First-principles data

At the PET-OMat-S (machine-learned potential) level, Ga3As2Sb (space group P3m1) shows a cell volume V (6 atoms) of 155.3 Å³.

At the PET-MAD-S 1.6 (machine-learned potential) level, SnSi2O6 (space group C222) shows a cell volume V (18 atoms) of 291.1 Å³ and a volume per atom of 16.17 Å³.

According to PET-OMAD-S (machine-learned potential), CaNi2Ge2 (space group I4/mmm) has a cell volume V of 160.6 Å³, a number of formula units Z of 2 and a volume per atom of 16.06 Å³.

According to PET-OMAD-S (machine-learned potential), Al5N3PBi (space group R3m) has a cell volume V (hexagonal axes) of 455.5 Å³ and a number of formula units Z of 3.

At the GGA-PBEsol level, Nb6ZrHfN8 (space group Fmmm) shows a cell volume V (64 atoms) of 687.8 Å³.

At the DFT-LDA level, Ga2PAs (space group P3m1) shows a cell volume V of 84.61 Å³ and a number of formula units Z of 1.

According to SevenNet-0 (machine-learned potential), Mn2HfO6 (space group P-31m) (remark: not the ground state) has a cell volume V of 95.94 Å³ and a number of formula units Z of 1.

According to optPBE-vdW, SrCu2Te2 (space group I4/mmm) has a cell volume V of 251.4 Å³ and a number of atoms in the cell of 10.